Simulation summary

L12 Pt3Pb (Pm-3m) by DFT-PBE => total spin moment 0.00 μB per formula unit
C2Hf3N2V (P4mm, No. 99) by DFT (r2SCAN) (remark: another spin order may be lower) => total spin moment 1.97 μB per formula unit
Cl4ORbTa (P4, No. 75) by r²SCAN+rVV10 => total spin moment 0.00 μB per formula unit
Br2I3Na5 (Immm, No. 71) by r²SCAN+rVV10 => total spin moment 0.00 μB per formula unit
Ba3GaO (Pm-3m, No. 221) by r²SCAN+rVV10 => total spin moment 0.73 μB per formula unit
MgCuGe (P4/nmm) by DFT-PBE => total spin moment 0.00 μB per formula unit
LiZn2InS4 (I-42m) by hybrid DFT (HSE06) => total spin moment 0.00 μB per formula unit
La2O5Si (P21/c, No. 14) by DFT (r2SCAN) => total spin moment 0.00 μB per formula unit
Al2FeLaO6 (I-42m, No. 121) by DFT (r2SCAN) (remark: not the ground state) => total spin moment 5.0 μB per formula unit
Fe2MnSn (P4/mmm, No. 123) by BLYP => total spin moment 1.15 μB per formula unit
Na4S14Zr3 (C2/c, No. 15) by r²SCAN+rVV10 => total spin moment 0.00 μB per formula unit
CrF6Mn (P2/m, No. 10) by r²SCAN+U => total spin moment 7.00 μB per formula unit